{"formula": "Li2NiAl8", "sg": "P4/mmm, #123", "xc": "DFT-r2SCAN", "colour CIELAB (L*)": 87, "colour CIELAB (a*)": 3, "colour CIELAB (b*)": 0.00, "colour CIELAB (C*)": 3}
{"formula": "ScMg2Ni", "sg": "Cmcm", "xc": "DFT-r2SCAN", "shear modulus [GPa]": 22, "Young's modulus [GPa]": 58}
{"formula": "amorphous Sn27.3Al7.3O65.5", "xc": "r2SCAN+rVV10", "remark": "a learned potential made the glass", "harmonic heat capacity (100 K) [J/(g K)]": 0.158, "harmonic heat capacity (150 K) [J/(g K)]": 0.244, "harmonic heat capacity (200 K) [J/(g K)]": 0.313, "harmonic heat capacity (250 K) [J/(g K)]": 0.367, "harmonic heat capacity (300 K) [J/(g K)]": 0.407, "harmonic heat capacity (400 K) [J/(g K)]": 0.459}
{"formula": "Fr2PuBr6", "sg": "Fm-3m, #225", "xc": "r2SCAN+U", "magnetic moment [μB per atom]": 0.00}
{"formula": "MnPO4", "sg": "C2/c, #15", "lab value": "MnPO4 (purpurite, Pnma): density = 3.4 g/cm³", "xc": "r2SCAN+U", "energy above hull [meV/atom]": 37, "density [g/cm³]": 3.58}
{"formula": "TaW4Mo5", "sg": "P4/mmm, #123", "xc": "DFT-r2SCAN", "colour CIELAB (L*)": 79, "colour CIELAB (a*)": 3, "colour CIELAB (b*)": 0.00, "colour CIELAB (C*)": 3}
{"formula": "SmDyCF2", "sg": "P3m1, #156", "xc": "DFT-r2SCAN", "remark": "4f levels left out", "energy above hull [meV/atom]": 4, "density [g/cm³]": 7.90}
{"formula": "Sr2Nb5O9", "sg": "P4/mmm, #123", "case": "neutral vacant Nb site, Wyckoff position 2h (0.5, 0.5, 0.34), in the Nb-rich limit", "xc": "DFT-r2SCAN", "formation energy [eV]": 2.02}
{"formula": "Na3Li(C2O4)2", "sg": "P1, #1", "xc": "derived from HSE06, and from the study of self-trapping (r2SCAN+rVV10, with the carrier's self-interaction removed), with any spin-orbit correction", "computed band gap, with any spin-orbit shift, less the depth of the self-trapped hole's level [eV]": 1.71}
{"formula": "Cs3Pa2UAs6", "sg": "C2/m, #12", "xc": "r2SCAN+rVV10", "distance to the next valence band of its spin [eV]": 0.04}
{"formula": "V3Co4Zn", "sg": "P4/mmm, #123", "xc": "DFT-r2SCAN", "colour CIELAB (L*)": 81, "colour CIELAB (a*)": 2, "colour CIELAB (b*)": -1, "colour CIELAB (C*)": 3}
{"formula": "Y3Mg3IrPt2", "sg": "P-62m, #189", "xc": "DFT-r2SCAN", "states at the Fermi level per eV per atom of its element (Y 4d)": 0.94, "states at the Fermi level per eV per atom of its element (Ir 5d)": 0.28, "states at the Fermi level per eV per atom of its element (Pt 5d)": 0.14}
{"formula": "Na2MgMnF6", "sg": "P2_1/c, #14", "xc": "r2SCAN+U", "energy above hull [meV/atom]": 4, "density [g/cm³]": 3.35}
{"formula": "Co4GaSn3", "sg": "R3, #146", "xc": "r2SCAN+DMFT at 600 K with a fixed double counting", "magnetic ions' share of the states at the poorer edge of the gap by DMFT, taken as 0 if there is no gap or a wide band sets it [%]": 0.00, "mean lasting moment of the Co atoms by DMFT [μB]": 0.31}
{"formula": "ZnMoO4", "sg": "P2/c, #13", "xc": "AFQMC on cohesion (against r2SCAN)", "correction by AFQMC to the cohesive energy [eV per atom]": -0.02}
{"formula": "Ac4Co3FeO12", "sg": "P-1, #2", "xc": "r2SCAN+U", "nearest neighbours (Co–O) [Å]": 1.90, "nearest neighbours (Fe–O) [Å]": 1.98, "nearest neighbours (Ac–O) [Å]": 2.64}
{"formula": "CuScTe2", "sg": "I-42d, #122", "xc": "vdW-DF3-opt1", "computed band gap [eV]": 0.97}
{"formula": "Ca2BiNbO6", "sg": "P2_1/c, #14", "xc": "DFT-r2SCAN", "density [g/cm³]": 5.84, "energy above competing phases [meV/atom]": 54, "cohesive energy [eV/atom]": 5.69}
{"formula": "NbW5", "sg": "Cmmm, #65", "xc": "DFT-r2SCAN", "permittivity at 633 nm (ε2)": 25}
{"formula": "Ca2LaMg9", "sg": "R-3m, #166", "xc": "DFT-r2SCAN", "width of hyperbolic range [eV]": 0.00, "mean interband ε2 from 800 to 2500 nm": 49}
{"formula": "CoPt2Ni", "sg": "P4/mmm, #123", "xc": "WC", "formation energy [eV per atom]": -0.08}
{"formula": "AgCd5Cl12", "sg": "C2/m", "xc": "r2SCAN+rVV10", "electrons per atom (filled shells, Ag 4d)": 9.5, "band centre from the valence band top (filled shells, Ag 4d) [eV]": -2.98, "electrons per atom (filled shells, Cd 4d)": 10, "band centre from the valence band top (filled shells, Cd 4d) [eV]": -6.96, "electrons per atom (filled shells, Cl 3p)": 5.6, "band centre from the valence band top (filled shells, Cl 3p) [eV]": -2.00}
{"formula": "Sc2MgAl9", "sg": "P4/mmm, #123", "xc": "DFT-r2SCAN", "reflectance (450 nm) [%]": 68, "reflectance (550 nm) [%]": 71, "reflectance (633 nm) [%]": 68, "reflectance (650 nm) [%]": 67}
{"formula": "SrZnO2", "sg": "Pnma, #62", "case": "temperature: 300", "xc": "DFT-HSE06", "lattice thermal conductivity along c at 300 K by the Boltzmann equation in HSE06 [W/(m K)]": 3.82}